Simulation summary

| Formula | Theory | Remark | Result |
|---|---|---|---|
| amorphous Ge43Si20Se37 | r2SCAN+rVV10 | a learned potential made the glass | harmonic specific heat at 500 K 0.365 J/g·K; harmonic specific heat at 600 K 0.369 J/g·K |
| a-Si0.57Al0.26Zr0.11B0.06O0.83N0.68 | r2SCAN+rVV10 | a learned potential made the glass | harmonic specific heat at 100 K 0.199 J/g·K; harmonic specific heat at 150 K 0.342 J/g·K; harmonic specific heat at 200 K 0.468 J/g·K; harmonic specific heat at 250 K 0.575 J/g·K; harmonic specific heat at 300 K 0.664 J/g·K; harmonic specific heat at 400 K 0.796 J/g·K |
| a-B42H7N21Si30 (mass density 2.657 g cm⁻³) | r2SCAN+rVV10 | a learned potential made the glass | harmonic specific heat at 100 K 0.206 J/g·K; harmonic specific heat at 150 K 0.390 J/g·K; harmonic specific heat at 200 K 0.565 J/g·K; harmonic specific heat at 250 K 0.720 J/g·K; harmonic specific heat at 300 K 0.852 J/g·K; harmonic specific heat at 400 K 1.05 J/g·K |
| a-SnO2–GeO2 (77 mol% SnO2, 23 mol% GeO2) | r2SCAN+rVV10 | a learned potential made the glass | harmonic specific heat at 500 K 0.472 J/g·K; harmonic specific heat at 600 K 0.489 J/g·K |
| a-(Al2O3)0.55(HfO2)0.45 | r2SCAN+rVV10 | a learned potential made the glass | harmonic specific heat at 500 K 0.578 J/g·K; harmonic specific heat at 600 K 0.605 J/g·K |
| amorphous In55Zn24Zr21 oxide | r2SCAN+rVV10 | a learned potential made the glass | harmonic specific heat at 500 K 0.464 J/g·K; harmonic specific heat at 600 K 0.477 J/g·K |
| amorphous Al65Si13Hf12Sr10 oxide | r2SCAN+rVV10 | a learned potential made the glass | harmonic specific heat at 100 K 0.197 J/g·K; harmonic specific heat at 150 K 0.314 J/g·K; harmonic specific heat at 200 K 0.414 J/g·K; harmonic specific heat at 250 K 0.495 J/g·K; harmonic specific heat at 300 K 0.559 J/g·K; harmonic specific heat at 400 K 0.648 J/g·K |
| amorphous Ge43Te38Se19 | r2SCAN+rVV10 | a learned potential made the glass | harmonic specific heat at 100 K 0.198 J/g·K; harmonic specific heat at 150 K 0.229 J/g·K; harmonic specific heat at 200 K 0.242 J/g·K; harmonic specific heat at 250 K 0.249 J/g·K; harmonic specific heat at 300 K 0.253 J/g·K; harmonic specific heat at 400 K 0.258 J/g·K |
| amorphous Sn63Ge27Zn10 oxide | r2SCAN+rVV10 | a learned potential made the glass | harmonic specific heat at 500 K 0.486 J/g·K; harmonic specific heat at 600 K 0.504 J/g·K |
| a-(SiO2)0.605(Al2O3)0.163(GeO2)0.233 | r2SCAN+rVV10 | a learned potential made the glass | harmonic specific heat at 100 K 0.248 J/g·K; harmonic specific heat at 150 K 0.386 J/g·K; harmonic specific heat at 200 K 0.501 J/g·K; harmonic specific heat at 250 K 0.596 J/g·K; harmonic specific heat at 300 K 0.675 J/g·K; harmonic specific heat at 400 K 0.791 J/g·K |
| amorphous Sn38In35Ga27 oxide | r2SCAN+rVV10 | a learned potential made the glass | harmonic specific heat at 100 K 0.166 J/g·K; harmonic specific heat at 150 K 0.246 J/g·K; harmonic specific heat at 200 K 0.309 J/g·K; harmonic specific heat at 250 K 0.356 J/g·K; harmonic specific heat at 300 K 0.390 J/g·K; harmonic specific heat at 400 K 0.434 J/g·K |
| amorphous Ag18Te82 | r2SCAN+rVV10 | a learned potential made the glass | harmonic specific heat at 100 K 0.175 J/g·K; harmonic specific heat at 150 K 0.188 J/g·K; harmonic specific heat at 200 K 0.194 J/g·K; harmonic specific heat at 250 K 0.196 J/g·K; harmonic specific heat at 300 K 0.198 J/g·K; harmonic specific heat at 400 K 0.199 J/g·K |
| amorphous Hf49La21Zr17Al13 oxynitride with 6% N | r2SCAN+rVV10 | a learned potential made the glass | harmonic specific heat at 500 K 0.378 J/g·K; harmonic specific heat at 600 K 0.391 J/g·K |
| a-HfO2–TiO2–ZrO2 (54 mol% HfO2, 24 mol% TiO2, 22 mol% ZrO2) | r2SCAN+rVV10 | a learned potential made the glass | harmonic specific heat at 500 K 0.416 J/g·K; harmonic specific heat at 600 K 0.430 J/g·K |
| a-Ge36Te64 (at.%) | r2SCAN+rVV10 | a learned potential made the glass | harmonic specific heat at 500 K 0.229 J/g·K; harmonic specific heat at 600 K 0.229 J/g·K |
| Ti50Al50 amorphous alloy | r²SCAN | a learned potential made the glass; some cells are partly ordered | harmonic specific heat at 100 K 0.301 J/g·K; harmonic specific heat at 150 K 0.440 J/g·K; harmonic specific heat at 200 K 0.518 J/g·K; harmonic specific heat at 250 K 0.564 J/g·K; harmonic specific heat at 300 K 0.592 J/g·K; harmonic specific heat at 400 K 0.623 J/g·K |
| a-Ge20Si14Sb20Te46 (at.%) | r2SCAN+rVV10 | a learned potential made the glass | harmonic specific heat at 100 K 0.179 J/g·K; harmonic specific heat at 150 K 0.207 J/g·K; harmonic specific heat at 200 K 0.221 J/g·K; harmonic specific heat at 250 K 0.229 J/g·K; harmonic specific heat at 300 K 0.233 J/g·K; harmonic specific heat at 400 K 0.238 J/g·K |
| a-Ge25As15Te60 (at.%) | r2SCAN+rVV10 | a learned potential made the glass | harmonic specific heat at 500 K 0.233 J/g·K; harmonic specific heat at 600 K 0.233 J/g·K |
| a-As27Sb23Se50 (at.%) | r2SCAN+rVV10 | a learned potential made the glass | harmonic specific heat at 100 K 0.209 J/g·K; harmonic specific heat at 150 K 0.244 J/g·K; harmonic specific heat at 200 K 0.260 J/g·K; harmonic specific heat at 250 K 0.268 J/g·K; harmonic specific heat at 300 K 0.273 J/g·K; harmonic specific heat at 400 K 0.278 J/g·K |
| a-C81H19 (mass density 2.482 g cm⁻³) | r2SCAN+rVV10 | a learned potential made the glass | harmonic specific heat at 100 K 0.103 J/g·K; harmonic specific heat at 150 K 0.241 J/g·K; harmonic specific heat at 200 K 0.409 J/g·K; harmonic specific heat at 250 K 0.589 J/g·K; harmonic specific heat at 300 K 0.769 J/g·K; harmonic specific heat at 400 K 1.10 J/g·K |
| Fe68Nb9B23 amorphous alloy (at.%) | r²SCAN | a learned potential made the glass | harmonic specific heat at 500 K 0.479 J/g·K; harmonic specific heat at 600 K 0.488 J/g·K |
| a-(Nb2O5)0.369(Ta2O5)0.27(HfO2)0.361 | r2SCAN+rVV10 | a learned potential made the glass | harmonic specific heat at 100 K 0.150 J/g·K; harmonic specific heat at 150 K 0.222 J/g·K; harmonic specific heat at 200 K 0.277 J/g·K; harmonic specific heat at 250 K 0.319 J/g·K; harmonic specific heat at 300 K 0.351 J/g·K; harmonic specific heat at 400 K 0.392 J/g·K |
| a-Si0.54Al0.46O0.87N0.6 | r2SCAN+rVV10 | a learned potential made the glass | harmonic specific heat at 100 K 0.208 J/g·K; harmonic specific heat at 150 K 0.369 J/g·K; harmonic specific heat at 200 K 0.514 J/g·K; harmonic specific heat at 250 K 0.637 J/g·K; harmonic specific heat at 300 K 0.738 J/g·K; harmonic specific heat at 400 K 0.887 J/g·K |
| a-(La2O3)0.444(TiO2)0.421(Al2O3)0.06(HfO2)0.075 | r2SCAN+rVV10 | a learned potential made the glass | harmonic specific heat at 500 K 0.452 J/g·K; harmonic specific heat at 600 K 0.465 J/g·K |
| a-SiO2–MgO (77 mol% SiO2, 23 mol% MgO) | r2SCAN+rVV10 | a learned potential made the glass | harmonic specific heat at 500 K 0.992 J/g·K; harmonic specific heat at 600 K 1.05 J/g·K |
| a-(SiO2)0.645(B2O3)0.29(TiO2)0.065 | r2SCAN+rVV10 | a learned potential made the glass; the cells have voids | harmonic specific heat at 100 K 0.292 J/g·K; harmonic specific heat at 150 K 0.440 J/g·K; harmonic specific heat at 200 K 0.569 J/g·K; harmonic specific heat at 250 K 0.681 J/g·K; harmonic specific heat at 300 K 0.778 J/g·K; harmonic specific heat at 400 K 0.932 J/g·K |
| Fe60Co29Nb11 amorphous alloy (at.%) | r²SCAN | a learned potential made the glass; some cells are partly ordered | harmonic specific heat at 100 K 0.229 J/g·K; harmonic specific heat at 150 K 0.307 J/g·K; harmonic specific heat at 200 K 0.346 J/g·K; harmonic specific heat at 250 K 0.367 J/g·K; harmonic specific heat at 300 K 0.379 J/g·K; harmonic specific heat at 400 K 0.392 J/g·K |
| a-(HfO2)0.717(Al2O3)0.156(ZrO2)0.127 | r2SCAN+rVV10 | a learned potential made the glass | harmonic specific heat at 100 K 0.127 J/g·K; harmonic specific heat at 150 K 0.196 J/g·K; harmonic specific heat at 200 K 0.253 J/g·K; harmonic specific heat at 250 K 0.297 J/g·K; harmonic specific heat at 300 K 0.330 J/g·K; harmonic specific heat at 400 K 0.373 J/g·K |
| a-(Ga2O3)0.587(SnO2)0.413 | r2SCAN+rVV10 | a learned potential made the glass | harmonic specific heat at 500 K 0.535 J/g·K; harmonic specific heat at 600 K 0.554 J/g·K |
| amorphous Si52B48 oxynitride with 21% N | r2SCAN+rVV10 | a learned potential made the glass | harmonic specific heat at 100 K 0.273 J/g·K; harmonic specific heat at 150 K 0.427 J/g·K; harmonic specific heat at 200 K 0.564 J/g·K; harmonic specific heat at 250 K 0.684 J/g·K; harmonic specific heat at 300 K 0.789 J/g·K; harmonic specific heat at 400 K 0.954 J/g·K |
| a-Al0.8B0.2O1.02N0.32 | r2SCAN+rVV10 | a learned potential made the glass | harmonic specific heat at 100 K 0.225 J/g·K; harmonic specific heat at 150 K 0.397 J/g·K; harmonic specific heat at 200 K 0.553 J/g·K; harmonic specific heat at 250 K 0.685 J/g·K; harmonic specific heat at 300 K 0.793 J/g·K; harmonic specific heat at 400 K 0.948 J/g·K |
| a-(Al2O3)0.65(P2O5)0.24(B2O3)0.11 | r2SCAN+rVV10 | a learned potential made the glass | harmonic specific heat at 500 K 1.01 J/g·K; harmonic specific heat at 600 K 1.07 J/g·K |